First-principles data

r2SCAN run on Sc4Ni3Si (Pmm2, #25) finished: elastic constant (C11) = 102 GPa, elastic constant (C12) = 95.3 GPa, elastic constant (C13) = 80.7 GPa, elastic constant (C22) = 147 GPa, elastic constant (C23) = 95.1 GPa, elastic constant (C33) = 136 GPa
r2SCAN+rVV10 run on Na2CrU2Se6 (C2/m, #12) finished: energy above hull = 69 meV/atom, cohesive energy = 4.45 eV/atom, density = 6.03 g/cm³, formation energy with spin-orbit coupling = -1.334 eV/atom
HSE06 run on Sc2TiO5 (Pnma, #62) finished: formation energy = -3.5 eV/atom
CHGNet 0.3.0 (machine-learned potential) run on TiTaO4 (C2/m, #12) finished: shear modulus (Hill average) = 24.61 GPa, Young's modulus (Hill average) = 68.69 GPa, Poisson's ratio (Hill average) = 0.396, longitudinal speed of sound in a polycrystal = 4.812 km/s, transverse speed of sound in a polycrystal = 2.001 km/s, elastic Debye temperature = 285.3 K
r2SCAN run on Pt9InSn2 (P4/mmm, #123) finished: states at the Fermi level per eV per atom of its element (Pt 5d) = 0.55, states at the Fermi level per eV per atom of its element (In 5s) = 0.002, states at the Fermi level per eV per atom of its element (In 5p) = 0.015, states at the Fermi level per eV per atom of its element (Sn 5s) = 0.001, states at the Fermi level per eV per atom of its element (Sn 5p) = 0.020
r2SCAN run on LuPdSn (P-62m, #189) finished: electrons per atom (filled shells, Lu 5d) = 2.1, band centre from the Fermi level (filled shells, Lu 5d) = -2.71 eV, electrons per atom (filled shells, Lu 4f) = 14, band centre from the Fermi level (filled shells, Lu 4f) = -5.26 eV, electrons per atom (filled shells, Pd 4d) = 9.3, band centre from the Fermi level (filled shells, Pd 4d) = -3.66 eV
r2SCAN run on TaVAl2 (P4/mmm, #123) finished: unscreened plasma energy of free electrons = 3.97 eV, least unscreened plasma energy over polarisations = 2.90 eV, lowest plasmon = 17.12 eV, plasmonic quality −ε1/ε2 at 633 nm = 0.35, sunlight absorbed by an opaque piece = 38 %, daylight through a 10 nm film = 26 %
r2SCAN run on Sn3Ge2 (Imm2), -1.5% uniaxial strain along [001] finished: lattice constant a = 4.414 Å, lattice constant b = 22.14 Å, lattice constant c = 6.095 Å, density = 5.591 g/cm³, mean distance to the nearest neighbour = 2.621 Å, shortest distance from Sn to its first shell of neighbours = 2.651 Å